First-principles data

DFT (r2SCAN) run on Ti3Fe2Si3 (P63/mcm) finished: calculated VBM–CBM gap = 0.00 eV
evGW@r2SCAN run on RbK2Br3 (P-3m1) finished: calculated VBM–CBM gap = 7.88 eV
G0W0@r2SCAN run on Rb(H2SeO3)(HSeO3) (P212121), single point on the r2SCAN geometry finished: calculated VBM–CBM gap = 7.12 eV [experiment: optical gap 4.84 eV (single crystal, 293 K, optical absorption edge)]
r2SCAN+U run on Li2V3O5 (P42/m) finished: calculated VBM–CBM gap = 0.20 eV
WC run on Al5N2P3 (Imm2) finished: calculated VBM–CBM gap = 0.00 eV
DFT (PBEsol) run on ordered Mg0.5Zn0.5Te (Pmc21), ε_biax = +1.2% in the (100) plane finished: calculated VBM–CBM gap = 1.49 eV
TASK run on PbSiS4 (I-4), lattice fixed to that of GeSiS4 finished: calculated VBM–CBM gap = 1.22 eV
hybrid DFT (HSE06) run on Tl3Nd2SmSe6 (C2/m) (remark: 4f levels left out) finished: calculated VBM–CBM gap = 1.65 eV